Computed values

MgCa2O3 in P-3m1, Co replacing Mg by r2SCAN with HSE06 band edges => PL band width W(300 K) for hole capture by the -1 state 0.63 eV
Ru2MnTi in P4/mmm by r²SCAN => N(E_F) 0.65 per eV per atom
C10H8Br2F2N2Pd in P-1 by rVV10 => volumetric mass density 2.554 g cm⁻³, avg. NN distance r_NN 1.310 Å, lattice parameter a 4.557 Å, cell length b 7.672 Å, cell length c 9.031 Å, avg. 1NN shell distance (F site) 2.003 Å
PtLa2O4 in Cmce by r²SCAN => maximum polar-mode LO frequency ω_LO 585 cm⁻¹
Co2W in C2/m by PBEsol => average nearest-neighbor distance at the 12-coordinate W site 2.572 Å
Cu2Pt3Fe3 in Immm by r2SCAN+SOC => MAE/V 8.30 MJ/m³, magnetic anisotropy energy (MAE) 1.8 meV per magnetic atom, μ₀H_a 18 T, magnetic hardness parameter κ 2.86, theoretical maximum energy product 253 kJ/m³, spin-only saturation magnetization μ₀M_s 1.13 T
MgBa2AsP in Cmc2_1 by r2SCAN and r2SCAN+rVV10 => maximum polar-mode LO frequency ω_LO 319 cm⁻¹
MoInTl2F6 in Pmmn by r2SCAN+U => net magnetization 0.30 μB/atom
NiFeMn8Ti10 in I4/mmm by PBEsol => lowest ω_opt(Γ) (< 0 if imaginary) 54.97 cm⁻¹
Zr3Cu2Zn7 in R-3m by r²SCAN => shear modulus μ 59.3 GPa, Young's modulus of elasticity 153 GPa, negative ratio of transverse to axial strain 0.29, volumetric mass density 7.65 g cm⁻³, bulk modulus under hydrostatic loading 122 GPa, universal anisotropy index A^U 0.06
C17H14CuN3S in P-1 by r2SCAN+rVV10 => electron DOS effective mass 7.8 m0, effective density of states in the conduction band at room temperature 5.5e+20 cm⁻³, gap to the next-higher conduction band 0.02 eV, hole mass 5.4 m0, hole DOS effective mass 6.1 m0, valence-band effective DOS at room temperature 3.8e+20 cm⁻³
Th2YCs3Te6 in C2/m by r2SCAN+rVV10 => intraband plasma frequency 2.30 eV, Fermi-surface rms average of v_F 3.88 ×10⁵ m/s, electrical resistivity times electron MFP 36.8 ×10⁻¹⁶ Ω m², smallest principal plasma frequency 1.22 eV, Drude plasma energy (maximum over directions) 2.68 eV, ρλ along the most favorable axis 27.1 ×10⁻¹⁶ Ω m²
vertical GeH/HfSSe heterostructure of monolayers by r2SCAN+rVV10 (remark: unreliable, as it has next to no gap) => interlayer binding energy per unit area 8.99 meV/Å², interlayer spacing 2.67 Å, potential step due to the interface dipole -0.0253 eV
Mg3Si4O12 in Cc by r2SCAN and r2SCAN+rVV10 (remark: signs depend on the cell's orientation) => electronic contribution to the Pockels coefficient r33 0.01 pm/V, electronic contribution to the Pockels coefficient r62 0.00 pm/V, electronic contribution to the Pockels coefficient r13 0.00 pm/V, electronic contribution to the Pockels coefficient r23 0.00 pm/V, electronic contribution to the Pockels coefficient r42 0.00 pm/V, electronic contribution to the Pockels coefficient r51 0.00 pm/V
TiAgF6 in P-1 by HSE06 => calculated E_g 2.95 eV
AlAs(001) with an Au3Cu overlayer by r²SCAN => interface energy 0.49 J m⁻²